First-principles data

Formula  Method  Remark  Result
P6/mmm MgB2(0001)/P6_3/mmc CuScO2(11-22) interface  r2SCAN+rVV10  this method failed a lab check: work of separation  work of separation 2.45 J/m^2
Fm-3m MgO(100) on Fm-3m GeTe(100)  r2SCAN+rVV10  -  work of separation 0.42 J/m^2; shortest interatomic distance across the interface 3.21 Å; interface dipole (ID) 0.12 eV
Pm-3m HoTl(111)/P-3m1 PdTe2(0001) interface  r2SCAN+rVV10  -  work of separation 2.30 J/m^2; shortest interatomic distance across the interface 2.76 Å; Φ(film) − Φ(substrate) -1.85 eV
I-4 ZnAl2Se4(001)/P4/nmm AgLaOS(001) interface  r2SCAN+rVV10  -  work of separation 1.72 J/m^2; shortest interatomic distance across the interface 2.23 Å; interface dipole (ID) 0.72 eV
Ta2O5(100) (B-type pentoxide structure)/Al(111) interface  r2SCAN+rVV10  this method failed its lab check  work of separation 0.85 J/m^2; adhesion work (no more than twice the surface energy of the metal) 0.85 J/m^2; contact angle 100 °
Pca2_1 ZrO2(110)/Fdd2 Ag2O3(010) interface  r2SCAN+rVV10  -  work of separation 2.24 J/m^2; shortest interatomic distance across the interface 1.99 Å; interface dipole (ID) -0.892 eV
Pmn2_1 Ag3PS4(010)/I-42d CuAlS2(101) interface  r2SCAN+rVV10  -  work of separation 0.392 J/m^2; shortest interatomic distance across the interface 2.37 Å; interface dipole (ID) -0.318 eV
Pmmn CuTe(001)/I4/mcm Mo2B(001) interface  r2SCAN+rVV10  -  work of separation 2.59 J/m^2; shortest interatomic distance across the interface 2.67 Å; Φ(film) − Φ(substrate) -0.18 eV
P-6m2 WN(10-10) on P21/c Ba3P14(011)  r2SCAN+rVV10  this method failed a lab check: work of separation  work of separation 0.45 J/m^2
I-42d CuAlTe2(001)/I4_1/amd HfSiO4(110) interface  r2SCAN+rVV10  -  work of separation 0.123 J/m^2; shortest interatomic distance across the interface 3.31 Å; interface dipole (ID) -0.0341 eV
P-3m1 SrMg2N2(0001)/F-43m BeSe(111)A interface, fit 2  r2SCAN+rVV10  -  work of separation 2.17 J/m^2; shortest interatomic distance across the interface 1.65 Å; interface dipole (ID) -1.91 eV
F-43m CdTe(110)/Pnma BaCu2Se2(100) interface  r2SCAN+rVV10  -  work of separation 0.575 J/m^2; shortest interatomic distance across the interface 2.53 Å; interface dipole (ID) -0.156 eV
F-43m Li2AgSb(110)/P6_3/mmc BN(0001) interface  r2SCAN+rVV10  -  work of separation 0.315 J/m^2; shortest interatomic distance across the interface 2.26 Å; interface dipole (ID) 0.206 eV
P4_2/nmc Zn3P2(001)/Pbca PdS2(001) interface  r2SCAN+rVV10  -  work of separation 0.55 J/m^2; shortest interatomic distance across the interface 2.37 Å; interface dipole (ID) 0.29 eV
Fd-3m Lu2Ti2O7(110)/Pm-3m CsCl(110) interface  r2SCAN+rVV10  -  work of separation 0.53 J/m^2; shortest interatomic distance across the interface 2.61 Å; interface dipole (ID) 0.30 eV
I4_1/amd Sn(110)/Fm-3m Al(111) interface, fit 3  r2SCAN+rVV10  -  work of separation 1.41 J/m^2; shortest interatomic distance across the interface 2.74 Å; Φ(film) − Φ(substrate) 0.416 eV
Fm-3m CrN(100) on Imma Zn2SnO4(001) [spinel (100)]  r2SCAN+rVV10  -  work of separation 3.03 J/m^2; shortest interatomic distance across the interface 2.08 Å; interface dipole (ID) 0.222 eV
P-31c Ti3O(0001)/P-3m1 La2O3(0001) interface  r2SCAN+rVV10  this method failed a lab check: work of separation  work of separation 2.18 J/m^2
Im-3m Ta(110) on R-3m KPrTe2(10-14)  r2SCAN+rVV10  this method failed a lab check: work of separation  work of separation 1.55 J/m^2
Fm-3m TiC(100)/P6_3/mmc Sc2O2S(0001) interface  r2SCAN+rVV10  this method failed a lab check: work of separation  work of separation 1.33 J/m^2
Cu(111) on RuO2(100) (rutile structure)  r2SCAN+rVV10  -  work of separation 1.92 J/m^2; adhesion work (no more than twice the surface energy of the metal) 1.92 J/m^2; contact angle 88 °; interface spacing 1.45 Å
Fm-3m Al(100)/P2_1/c La2Si2O7(100) interface  r2SCAN+rVV10  this method failed a lab check: work of separation  work of separation 0.42 J/m^2
R-3m B6As(10-11)/C2/m SrBi2O4(100) interface  r2SCAN+rVV10  -  work of separation 0.986 J/m^2; shortest interatomic distance across the interface 1.41 Å; interface dipole (ID) 2.99 eV
Cmcm ScGe(111)/Pmn2_1 Te2SO7(010) interface  r2SCAN+rVV10  this method failed a lab check: work of separation  work of separation 0.634 J/m^2
R-3m PtCoO2(0001)/Pm-3m YPd3(111) interface  r2SCAN+rVV10  -  work of separation 4.89 J/m^2; shortest interatomic distance across the interface 2.77 Å; Φ(film) − Φ(substrate) 0.877 eV
Im-3m Nb(100) on I-42m Zr3GeO8(001)  r2SCAN+rVV10  this method failed a lab check: work of separation  work of separation 3.22 J/m^2
Fm-3m YSb(100)/P6_3mc AlN(10-10) interface  r2SCAN+rVV10  this method failed a lab check: work of separation  work of separation 1.07 J/m^2
Fm-3m Li2Te(111)/F-43m CdS(110) interface  r2SCAN+rVV10  -  work of separation 0.502 J/m^2; shortest interatomic distance across the interface 2.34 Å; interface dipole (ID) -1.25 eV
P63/mmc NiAs(10-10) on P-62m Pt2Ge(10-10)  r2SCAN+rVV10  -  work of separation 2.16 J/m^2; shortest interatomic distance across the interface 2.41 Å; Φ(film) − Φ(substrate) 0.01 eV
PbO(001) (litharge structure)/Ni(001) interface  r2SCAN+rVV10  this method failed a lab check: a work of adhesion's change between two substrates  work of separation 1.09 J/m^2; adhesion work (no more than twice the surface energy of the metal) 1.09 J/m^2; contact angle 129 °
Fm-3m SrF2(111)/R3c BaB2O4(11-20) interface  r2SCAN+rVV10  -  work of separation 0.622 J/m^2; shortest interatomic distance across the interface 2.39 Å; interface dipole (ID) 0.417 eV
I4/mmm OsAl2(001)/I4/mmm Ba2HfS4(001) interface  r2SCAN+rVV10  -  work of separation 0.963 J/m^2; shortest interatomic distance across the interface 2.39 Å; interface dipole (ID) 0.318 eV